r2SCAN+D3(BJ) predicts that AsP in #164 has a lowest zone-center optical phonon frequency (negative if imaginary) of 38.62 cm⁻¹. r2SCAN+rVV10 gives cubic BaZrO$_{3}$(100)/cubic NaBr(100) an interfacial work of separation of 0.953 J m-2, a shortest interatomic distance across the interface of 2.78 Å and an interface dipole Δ of -1.37 eV. r2SCAN gives As$_{2}$CaO$_{8}$Zn$_{2}$ in #2 an enthalpy of formation of -1.87 eV atom⁻¹. HSE06 predicts that MnNa$_{3}$OS$_{3}$ in #36 has a calculated E$_{g}$ (direct) of 1.79 eV. r2SCAN predicts that LaAu$_{2}$ intermetallic in #141 has a ρλ along the worst axis of 23.0 ×10⁻¹⁶ Ω m². r2SCAN+rVV10 with HSE06 band edges gives the PbFCl-type BaHBr(001)/cubic Cu$_{3}$NbS$_{4}$(110) heterojunction a VBO (BaHBr − Cu$_{3}$NbS$_{4}$) of -1.14 eV and a CBO (BaHBr − Cu$_{3}$NbS$_{4}$) of 0.36 eV. r2SCAN predicts that YNiGa$_{3}$Al intermetallic in #63 has an average volume per atom of 16.8 Å³ per atom. r2SCAN with spin–orbit coupling gives Ba$_{2}$S$_{2}$Se$_{2}$Zr in #139 (remark: The undoped crystal's own electrons and holes change the coefficient by 10 μV/K or more up to 10¹⁸ per cm³ at 600 K and up to 10¹⁹ at 900 K, and the second set's often at heavier doping and lower temperature too. Those values, of which some even have their sign reversed, hang on the gap, and on giving electrons and holes the same relaxation time. r2SCAN usually makes a gap too narrow. HSE06 gives these bands a gap of 1.03 eV) an intrinsic conductivity per unit relaxation time (σ/τ) at T = 300 K of 9.8e-06 ×10¹⁸ per Ω m s, an intrinsic conductivity per unit relaxation time (σ/τ) at T = 600 K of 0.017 ×10¹⁸ per Ω m s and an intrinsic conductivity per unit relaxation time (σ/τ) at T = 900 K of 0.27 ×10¹⁸ per Ω m s. r2SCAN gives Fe$_{2}$Ni$_{2}$Ir$_{5}$ intermetallic in #12 a highest spin moment in any atom-centred sphere of 3.16 μ_B. r2SCAN predicts that Y2SnGe in C2/m (4 + 4 superlattice) has an average volume per atom of 25.1 Å³ per atom. r2SCAN+rVV10 gives Cl$_{5}$F$_{2}$Hg$_{2}$Rb$_{3}$ in #139 an energy above the convex hull of 92 meV/atom, a crystal binding energy relative to isolated atoms of 2.78 eV atom⁻¹, a theoretical density of 4.31 g/cm³ and an E$_{form}$ (SOC) of -1.745 eV atom⁻¹. r2SCAN shifted to the HSE06 gap predicts that Ba2BiIrO6 in P-1 has a calculated E$_{onset}$ − E$_{g}$ of 0.08 eV, a direct absorption edge (α = 10 μm⁻¹) of 1.31 eV, a direct absorption coefficient at 589 nm of 17 per μm and a limiting efficiency of a 0.5-micrometre-thick solar cell based on the direct absorption spectrum of 30.2 %.